Y2Ag5Zn5 intermetallic (space group Pmmm) by DFT-r2SCAN => absorption cross section per particle volume (C_abs/V) for a small sphere immersed in water, 400 to 700 nm 29 μm²/μm³, absorption cross section per particle volume (C_abs/V) for a small sphere immersed in water, 700 to 1350 nm 4.1 μm²/μm³
hafnium gold indium carbide (Hf4AuInC2) (space group P-6m2) by DFT-r2SCAN => absorption cross section per particle volume (C_abs/V) for a small sphere immersed in water, 400 to 700 nm 17 μm²/μm³, absorption cross section per particle volume (C_abs/V) for a small sphere immersed in water, 700 to 1350 nm 6.0 μm²/μm³
ordered Mg2.5Zn0.5Au2 (space group P4/mmm) by DFT-r2SCAN => absorption cross section per particle volume (C_abs/V) for a small sphere immersed in water, 400 to 700 nm 6.6 μm²/μm³, absorption cross section per particle volume (C_abs/V) for a small sphere immersed in water, 700 to 1350 nm 1.7 μm²/μm³
SrNiSn2 (space group Pnma) by DFT-r2SCAN => absorption cross section per particle volume (C_abs/V) for a small sphere immersed in water, 400 to 700 nm 21 μm²/μm³, absorption cross section per particle volume (C_abs/V) for a small sphere immersed in water, 700 to 1350 nm 8.1 μm²/μm³
lanthanum iridium carbide (La3IrC4) (space group C2/m) by DFT-r2SCAN => absorption cross section per particle volume (C_abs/V) for a small sphere immersed in water, 400 to 700 nm 20 μm²/μm³, absorption cross section per particle volume (C_abs/V) for a small sphere immersed in water, 700 to 1350 nm 6.8 μm²/μm³
Nb3Mo (space group P4/mmm) by DFT-r2SCAN => absorption cross section per particle volume (C_abs/V) for a small sphere immersed in water, 400 to 700 nm 11 μm²/μm³, absorption cross section per particle volume (C_abs/V) for a small sphere immersed in water, 700 to 1350 nm 4.2 μm²/μm³
Sb4Te3 (space group R-3m) by r2SCAN+rVV10 => absorption cross section per particle volume (C_abs/V) for a small sphere immersed in water, 400 to 700 nm 7.0 μm²/μm³, absorption cross section per particle volume (C_abs/V) for a small sphere immersed in water, 700 to 1350 nm 1.8 μm²/μm³
lanthanum tantalum germanide (LaTa4Ge2) (space group Cmmm) by DFT-r2SCAN => absorption cross section per particle volume (C_abs/V) for a small sphere immersed in water, 400 to 700 nm 14 μm²/μm³, absorption cross section per particle volume (C_abs/V) for a small sphere immersed in water, 700 to 1350 nm 5.4 μm²/μm³
NaAuTe (space group P63/mmc) by r2SCAN+rVV10 => absorption cross section per particle volume (C_abs/V) for a small sphere immersed in water, 400 to 700 nm 5.9 μm²/μm³, absorption cross section per particle volume (C_abs/V) for a small sphere immersed in water, 700 to 1350 nm 4.5 μm²/μm³
Tb4ZrAl15 intermetallic (space group R-3m) by DFT-r2SCAN => absorption cross section per particle volume (C_abs/V) for a small sphere immersed in water, 400 to 700 nm 11 μm²/μm³, absorption cross section per particle volume (C_abs/V) for a small sphere immersed in water, 700 to 1350 nm 4.5 μm²/μm³
Fe6NiRh intermetallic (space group Cmmm) by DFT-r2SCAN => absorption cross section per particle volume (C_abs/V) for a small sphere immersed in water, 400 to 700 nm 14 μm²/μm³, absorption cross section per particle volume (C_abs/V) for a small sphere immersed in water, 700 to 1350 nm 5.2 μm²/μm³
calcium copper magnesium oxide (CaCuMg6O8) (space group P4/mmm) by r2SCAN+U => absorption cross section per particle volume (C_abs/V) for a small sphere immersed in water, 400 to 700 nm 1.7 μm²/μm³, absorption cross section per particle volume (C_abs/V) for a small sphere immersed in water, 700 to 1350 nm 4.8 μm²/μm³
Y2MgAu4Al3 intermetallic (space group P-4m2) by DFT-r2SCAN => absorption cross section per particle volume (C_abs/V) for a small sphere immersed in water, 400 to 700 nm 26 μm²/μm³, absorption cross section per particle volume (C_abs/V) for a small sphere immersed in water, 700 to 1350 nm 4.9 μm²/μm³
DyAsSe (space group Pnma) by DFT-r2SCAN => absorption cross section per particle volume (C_abs/V) for a small sphere immersed in water, 400 to 700 nm 14 μm²/μm³, absorption cross section per particle volume (C_abs/V) for a small sphere immersed in water, 700 to 1350 nm 3.3 μm²/μm³
nickel hafnium germanide (Ni2HfGe) (space group P63/mmc) by DFT-r2SCAN => absorption cross section per particle volume (C_abs/V) for a small sphere immersed in water, 400 to 700 nm 13 μm²/μm³, absorption cross section per particle volume (C_abs/V) for a small sphere immersed in water, 700 to 1350 nm 5.9 μm²/μm³
barium gold silicide (Ba3Au4Si4) (space group C2/m) by DFT-r2SCAN => absorption cross section per particle volume (C_abs/V) for a small sphere immersed in water, 400 to 700 nm 25 μm²/μm³, absorption cross section per particle volume (C_abs/V) for a small sphere immersed in water, 700 to 1350 nm 6.4 μm²/μm³
barium gallium silicide (BaGa2Si2) (space group Pnma) by DFT-r2SCAN => absorption cross section per particle volume (C_abs/V) for a small sphere immersed in water, 400 to 700 nm 7.4 μm²/μm³, absorption cross section per particle volume (C_abs/V) for a small sphere immersed in water, 700 to 1350 nm 2.4 μm²/μm³
Ni2SnP (space group Pnma) by DFT-r2SCAN => absorption cross section per particle volume (C_abs/V) for a small sphere immersed in water, 400 to 700 nm 16 μm²/μm³, absorption cross section per particle volume (C_abs/V) for a small sphere immersed in water, 700 to 1350 nm 4.1 μm²/μm³
Hf2MoCo intermetallic (space group P4/mmm) by DFT-r2SCAN => absorption cross section per particle volume (C_abs/V) for a small sphere immersed in water, 400 to 700 nm 12 μm²/μm³, absorption cross section per particle volume (C_abs/V) for a small sphere immersed in water, 700 to 1350 nm 5.9 μm²/μm³
TbMo6Se8 Chevrel phase by DFT-r2SCAN => absorption cross section per particle volume (C_abs/V) for a small sphere immersed in water, 400 to 700 nm 6.9 μm²/μm³, absorption cross section per particle volume (C_abs/V) for a small sphere immersed in water, 700 to 1350 nm 1.4 μm²/μm³
Ru2ZnP (space group Cmcm) by DFT-r2SCAN => absorption cross section per particle volume (C_abs/V) for a small sphere immersed in water, 400 to 700 nm 12 μm²/μm³, absorption cross section per particle volume (C_abs/V) for a small sphere immersed in water, 700 to 1350 nm 6.1 μm²/μm³
CaLa3Au4 (space group I4/mmm) by DFT-r2SCAN => absorption cross section per particle volume (C_abs/V) for a small sphere immersed in water, 400 to 700 nm 35 μm²/μm³, absorption cross section per particle volume (C_abs/V) for a small sphere immersed in water, 700 to 1350 nm 7.1 μm²/μm³
Ti2Ni9Ge (space group P4/mmm) by DFT-r2SCAN => absorption cross section per particle volume (C_abs/V) for a small sphere immersed in water, 400 to 700 nm 10 μm²/μm³, absorption cross section per particle volume (C_abs/V) for a small sphere immersed in water, 700 to 1350 nm 2.1 μm²/μm³
LaRuSi2 (space group P21/m) by DFT-r2SCAN => absorption cross section per particle volume (C_abs/V) for a small sphere immersed in water, 400 to 700 nm 13 μm²/μm³, absorption cross section per particle volume (C_abs/V) for a small sphere immersed in water, 700 to 1350 nm 6.5 μm²/μm³